## Ca2MgNi4P3 (P-4m2, No. 115)
r2SCAN results
E_above_hull: 98 meV atom⁻¹
cohesive energy E_c: 4.23 eV/atom
electronic density of states at the Fermi level N(E_F): 0.53 per eV per atom
unenhanced Sommerfeld coefficient γ: 12.4 mJ/(mol K²)
density ρ: 4.84 g/cm³

## Ba3GaGe3 (Imm2, No. 44)
r2SCAN results
E_above_hull: 12 meV atom⁻¹
cohesive energy E_c: 3.62 eV/atom
electronic density of states at the Fermi level N(E_F): 0.38 per eV per atom
unenhanced Sommerfeld coefficient γ: 6.30 mJ/(mol K²)
density ρ: 5.39 g/cm³

## TaSe (R-3m, No. 166)
r2SCAN+rVV10 results
E_above_hull: 62 meV atom⁻¹
cohesive energy E_c: 6.21 eV/atom
electronic density of states at the Fermi level N(E_F): 0.34 per eV per atom
unenhanced Sommerfeld coefficient γ: 1.60 mJ/(mol K²)
density ρ: 10.27 g/cm³
E_form (SOC): -0.695 eV/atom

## TaNbW2 (P4/mmm, No. 123)
r2SCAN results
E_above_hull: 23 meV atom⁻¹
cohesive energy E_c: 7.65 eV/atom
electronic density of states at the Fermi level N(E_F): 0.70 per eV per atom
unenhanced Sommerfeld coefficient γ: 6.56 mJ/(mol K²)
density ρ: 15.86 g/cm³
E_form (SOC): -0.058 eV/atom

## TiNbIn (P63/mmc, No. 194)
r2SCAN results
E_above_hull: 0.0 meV atom⁻¹
cohesive energy E_c: 4.70 eV/atom
electronic density of states at the Fermi level N(E_F): 0.48 per eV per atom
unenhanced Sommerfeld coefficient γ: 3.39 mJ/(mol K²)
density ρ: 7.67 g/cm³

## ScZr2Au6 (C2/m, No. 12)
r2SCAN results
E_above_hull: 47 meV atom⁻¹
cohesive energy E_c: 4.67 eV/atom
electronic density of states at the Fermi level N(E_F): 0.36 per eV per atom
unenhanced Sommerfeld coefficient γ: 7.65 mJ/(mol K²)
density ρ: 13.83 g/cm³
E_form (SOC): -0.705 eV/atom

## Pa5NpN6 (C2/m, No. 12)
r2SCAN results
E_above_hull: 0.0 meV atom⁻¹
cohesive energy E_c: 7.18 eV/atom
electronic density of states at the Fermi level N(E_F): 0.61 per eV per atom
unenhanced Sommerfeld coefficient γ: 17.2 mJ/(mol K²)
density ρ: 13.55 g/cm³
E_form (SOC): -1.782 eV/atom

## CaLaPdSn2 (C2/m, No. 12)
r2SCAN results
E_above_hull: 0.0 meV atom⁻¹
cohesive energy E_c: 4.23 eV/atom
electronic density of states at the Fermi level N(E_F): 0.43 per eV per atom
unenhanced Sommerfeld coefficient γ: 5.10 mJ/(mol K²)
density ρ: 6.46 g/cm³
E_form (SOC): -0.903 eV/atom